HSE06 + spin-orbit coupling predicts that holes in InMg₂AgSe₄ [Cm] has a S (300 K, doping 1e+18 cm⁻³) of 573 uV/K, a S (300 K, doping 1e+19 cm⁻³) of 375 uV/K, a S (300 K, doping 1e+20 cm⁻³) of 182 uV/K and a S (300 K, doping 1e+21 cm⁻³) of 39 uV/K. HSE06 + spin-orbit coupling gives conduction-band electrons in GaCd₂CuTe₄ [I4̄2m] a S (300 K, doping 1e+18 cm⁻³) of -208 uV/K, a S (300 K, doping 1e+19 cm⁻³) of -73 uV/K and a S (300 K, doping 1e+20 cm⁻³) of -55 uV/K. r2SCAN + spin-orbit coupling gives conduction-band electrons in ScSeS [P1̄] (remark: The undoped crystal's own electrons and holes change the coefficient by 10 μV/K or more up to 10¹⁸ per cm³ at 900 K, and the second set's often at heavier doping and lower temperature too. Those values hang on the gap, and on giving electrons and holes the same relaxation time. r2SCAN usually makes a gap too narrow. HSE06 gives these bands a gap of 1.94 eV) a S (300 K, doping 1e+18 cm⁻³) of -634 uV/K, a S (300 K, doping 1e+19 cm⁻³) of -437 uV/K, a S (300 K, doping 1e+20 cm⁻³) of -247 uV/K and a S (300 K, doping 1e+21 cm⁻³) of -72 uV/K. r2SCAN + spin-orbit coupling gives conduction-band electrons in Ga₂Ca₃O₆ [I4/mmm] a S (300 K, doping 1e+18 cm⁻³) of -396 uV/K, a S (300 K, doping 1e+19 cm⁻³) of -207 uV/K and a S (300 K, doping 1e+20 cm⁻³) of -72 uV/K. r2SCAN + spin-orbit coupling gives holes in indium monoxide (InO) [I4/mmm] a S (300 K, doping 1e+18 cm⁻³) of 523 uV/K, a S (300 K, doping 1e+19 cm⁻³) of 326 uV/K, a S (300 K, doping 1e+20 cm⁻³) of 144 uV/K and a S (300 K, doping 1e+21 cm⁻³) of 33 uV/K. HSE06 + spin-orbit coupling predicts that holes in CaSn(AsO4)2 [C2/m] has a S (300 K, doping 1e+18 cm⁻³) of 677 uV/K, a S (300 K, doping 1e+19 cm⁻³) of 480 uV/K, a S (300 K, doping 1e+20 cm⁻³) of 286 uV/K and a S (300 K, doping 1e+21 cm⁻³) of 113 uV/K. r2SCAN + spin-orbit coupling gives holes in Ca₂BaTe₃ [P3̄m1] a S (300 K, doping 1e+18 cm⁻³) of 422 uV/K, a S (300 K, doping 1e+19 cm⁻³) of 239 uV/K and a S (300 K, doping 1e+20 cm⁻³) of 100 uV/K.